Calculated properties

Crystal, Symmetry, Case, Method, Remark, Result
Y2TiNbSi2, P-4m2, -, PET-OMat-S (machine-learned potential), -, Hill-averaged shear modulus G_H 41.06 GPa; Young's modulus E in the Hill approximation 106.8 GPa; single-crystal elastic constant C11 123.3 GPa; single-crystal elastic constant C12 96.53 GPa; single-crystal elastic constant C13 55.93 GPa; single-crystal elastic constant C33 141.9 GPa
V2MoRh, P4/mmm, -, r²SCAN, -, ΔE_f -0.3 eV atom⁻¹
monoclinic C6N4, P21/c, (10-2) surface plane, r2SCAN+D4, -, surface energy per unit area 0.1 J/m2
tetragonal TaV7O, I-4m2, (312) surface plane, GGA-PBEsol, -, surface energy per unit area 2.9 J/m2
rhombohedral Hf2AgZn16, R3m, -, r²SCAN, -, ε_2 at 0.5 eV excluding the intraband (Drude) term 69; ε_2 at 0.75 eV excluding the intraband (Drude) term 52; ε_2 at 1 eV excluding the intraband (Drude) term 38; ε_2 at 1.25 eV excluding the intraband (Drude) term 30; ε_2 at 1.5 eV excluding the intraband (Drude) term 25; ε_2 at 2 eV excluding the intraband (Drude) term 27
Ba2PdAsH, P21/m, -, r2SCAN+rVV10, -, energy above the convex hull 15 meV atom⁻¹; cohesive energy E_c 3.82 eV atom⁻¹; mass per unit volume 5.84 g cm⁻³
tetragonal CaRu2Sb2, I4/mmm, -, HSE, without LO-TO splitting, highest optical phonon frequency at Γ 262 cm-1
β-Ca2SiO4, P21/c, -, r²SCAN, -, average on-site IFC (Ca) 129 N/m; average on-site IFC (Si) 754 N/m; average on-site IFC (O) 264 N/m